DFT results

Task: estimate the DFT-r2SCAN result for aluminum monoxycarbide [#166].
Answer: unit cell volume (hexagonal axes, 12 atoms) 109.6 Å³ and volume per atom 9.130 Å³

Task: estimate the DFT-r2SCAN result for GaP$_2$O$_2$N$_3$ [#55].
Answer: unit cell volume 161.4 Å³, number of atoms in the cell 16 and volume per atom 10.09 Å³